DFT results

According to r²SCAN+U shifted to the HSE06 gap, trigonal NaMnMoF6 (P-31c, no. 163) has a long-wavelength limit of the optical refractive index n_∞ of 1.51, an electronic part of the relative permittivity (ε_el) of 2.29, a refractive index at 589 nm of 1.53, a Δn (long-wavelength limit) of 0.040, a birefringence (λ = 589 nm) of 0.042 and an Abbe number (ν_d) of 61.
At the r²SCAN+rVV10 shifted to the HSE06 gap level, Ca2InGaTe5 (Cmc21) shows a long-wavelength limit of the optical refractive index n_∞ of 3.13, an electronic part of the relative permittivity (ε_el) of 9.83, a refractive index at 589 nm of 3.44, a Δn (long-wavelength limit) of 0.333, a birefringence (λ = 589 nm) of 0.255 and an E_onset (direct absorption, α = 1/μm) of 1.30 eV.